{"formula": "amorphous Ge–As–Te (26 at.% Ge, 30 at.% As and 44 at.% Te)", "xc": "r²SCAN+rVV10", "remark": "a learned potential made the glass; this method failed its lab check; its conductivities tend to be low", "thermal conductivity at 300 K from Allen-Feldman theory [W m⁻¹ K⁻¹]": 0.143, "coefficient of thermal diffusivity at 300 K [mm²/s]": 0.111}
{"formula": "Zr2Te4O11Cl2", "sg": "No. 2", "xc": "r²SCAN+rVV10", "ionisation energy I of the free-standing layer [eV]": 7.20, "monolayer electron affinity [eV]": 3.14, "vertical distance between the top and bottom atoms of a layer [Å]": 7.85, "centre-to-centre layer separation in the crystal [Å]": 7.96, "min. interlayer contact length [Å]": 3.24}
{"formula": "C", "sg": "Fd-3m", "case": "interstitial Mn", "xc": "DD-RSH-CAM", "charge-state transition level (+1/0) referenced to the VBM [eV]": 2.12, "charge-state transition level (+1/0) under the CBM [eV]": 3.45, "charge-state transition level (0/-1) referenced to the VBM [eV]": 3.48, "charge-state transition level (0/-1) under the CBM [eV]": 2.10}
{"formula": "double perovskite Sr2AlTaO6", "sg": "Fm-3m", "case": "temperature: 300, grain: 20", "xc": "DFT-r2SCAN", "c-axis phonon thermal conductivity κph at T = 300 K (Boltzmann transport equation, r²SCAN meta-GGA) [W m⁻¹ K⁻¹]": 9.45}
{"formula": "zincblende AlSb", "lab value": "zone-centre LO phonon 340 cm⁻¹ (300 K)", "xc": "r²SCAN+rVV10 and r²SCAN", "strongest infrared line wavenumber [cm⁻¹]": 317, "IIR of the strongest band [km/mol]": 450, "total integrated IR intensity [km/mol]": 450, "highest polar longitudinal optical phonon frequency [cm⁻¹]": 337}
{"formula": "VIrSi", "sg": "No. 216", "xc": "DFT-r2SCAN", "calculated bandgap energy [eV]": 0.46}
{"formula": "CoRhIr2", "sg": "Cm", "xc": "DFT-r2SCAN", "Vzz at the Co nucleus [×10²¹ V/m²]": -2.79, "Co quadrupolar coupling constant CQ (absolute value) [MHz]": 28.4, "highest Co NQR frequency [MHz]": 6.07, "Vzz at the Rh nucleus [×10²¹ V/m²]": 1.12}
{"formula": "melilite-type Sr2ZnSi2O7", "case": "CB electrons", "xc": "HSE06 + SOC", "thermopower at 900 K for a doping level of 1e+18 cm⁻³ [uV/K]": -532, "thermopower at 900 K for a doping level of 1e+19 cm⁻³ [uV/K]": -336, "thermopower at 900 K for a doping level of 1e+20 cm⁻³ [uV/K]": -155}